Fr2RbH3 [I4/mmm] / r2SCAN+rVV10 / average volume of francium atoms by Bader partitioning 45.6 Å³ / average volume of rubidium atoms by Bader partitioning 33.2 Å³ / average volume of hydrogen atoms by Bader partitioning 19.9 Å³
BaMo2O3(PO4)(P2O7) [Cc] / r2SCAN+U / average volume of barium atoms by Bader partitioning 25.2 Å³ / average volume of molybdenum atoms by Bader partitioning 9.2 Å³ / average volume of phosphorus atoms by Bader partitioning 2.8 Å³ / average volume of oxygen atoms by Bader partitioning 15.7 Å³
rock-salt HfN [Fm-3m] / r²SCAN / average volume of hafnium atoms by Bader partitioning 11.1 Å³ / average volume of nitrogen atoms by Bader partitioning 12.1 Å³
LaCo2Al2B [P4/mmm] / r²SCAN / average volume of lanthanum atoms by Bader partitioning 21.8 Å³ / average volume of cobalt atoms by Bader partitioning 17.3 Å³ / average volume of aluminum atoms by Bader partitioning 12.7 Å³ / average volume of boron atoms by Bader partitioning 10.0 Å³
CsNa2LiH4 [Cmcm] / r²SCAN / average volume of cesium atoms by Bader partitioning 36.0 Å³ / average volume of sodium atoms by Bader partitioning 10.5 Å³ / average volume of lithium atoms by Bader partitioning 3.9 Å³ / average volume of hydrogen atoms by Bader partitioning 18.4 Å³
τ-Hf2Ni21B6 / r²SCAN / average volume of hafnium atoms by Bader partitioning 12.1 Å³ / average volume of nickel atoms by Bader partitioning 10.5 Å³ / average volume of boron atoms by Bader partitioning 7.2 Å³
CsBe2VCl8 [R-3] / r2SCAN+U+rVV10 / average volume of cesium atoms by Bader partitioning 35.5 Å³ / average volume of beryllium atoms by Bader partitioning 1.8 Å³ / average volume of vanadium atoms by Bader partitioning 9.4 Å³ / average volume of chlorine atoms by Bader partitioning 28.8 Å³
Ta3SnC2 [P63/mmc] / r²SCAN / average volume of tantalum atoms by Bader partitioning 13.0 Å³ / average volume of tin atoms by Bader partitioning 22.6 Å³ / average volume of carbon atoms by Bader partitioning 11.3 Å³
Cs2Rb3NaCl6 [C2/m] / r2SCAN+rVV10 / average volume of cesium atoms by Bader partitioning 38.3 Å³ / average volume of rubidium atoms by Bader partitioning 29.2 Å³ / average volume of sodium atoms by Bader partitioning 10.9 Å³ / average volume of chlorine atoms by Bader partitioning 39.6 Å³
CaSc2Mg [P4mm] / r²SCAN / average volume of calcium atoms by Bader partitioning 18.6 Å³ / average volume of scandium atoms by Bader partitioning 27.4 Å³ / average volume of magnesium atoms by Bader partitioning 33.8 Å³
Ba4LaRu3O12 [Cm] / r²SCAN / average volume of barium atoms by Bader partitioning 23.6 Å³ / average volume of lanthanum atoms by Bader partitioning 17.5 Å³ / average volume of ruthenium atoms by Bader partitioning 10.1 Å³ / average volume of oxygen atoms by Bader partitioning 13.5 Å³
NaSrLaF6 [P3] / r²SCAN / average volume of sodium atoms by Bader partitioning 8.8 Å³ / average volume of strontium atoms by Bader partitioning 15.4 Å³ / average volume of lanthanum atoms by Bader partitioning 16.9 Å³ / average volume of fluorine atoms by Bader partitioning 14.3 Å³
Li2TiV3O8 [R-3m] / r2SCAN+U / average volume of lithium atoms by Bader partitioning 3.1 Å³ / average volume of titanium atoms by Bader partitioning 6.8 Å³ / average volume of vanadium atoms by Bader partitioning 7.4 Å³ / average volume of oxygen atoms by Bader partitioning 13.5 Å³
CsPu2Cl11 [Ibam] / r2SCAN+U / average volume of cesium atoms by Bader partitioning 40.7 Å³ / average volume of plutonium atoms by Bader partitioning 16.8 Å³ / average volume of chlorine atoms by Bader partitioning 33.7 Å³
Y2IrPdGa4 [Amm2] / r²SCAN / average volume of yttrium atoms by Bader partitioning 15.2 Å³ / average volume of iridium atoms by Bader partitioning 24.7 Å³ / average volume of palladium atoms by Bader partitioning 21.5 Å³ / average volume of gallium atoms by Bader partitioning 17.3 Å³
PdGaAl [I4mm] / r²SCAN / average volume of palladium atoms by Bader partitioning 20.7 Å³ / average volume of gallium atoms by Bader partitioning 15.7 Å³ / average volume of aluminum atoms by Bader partitioning 8.5 Å³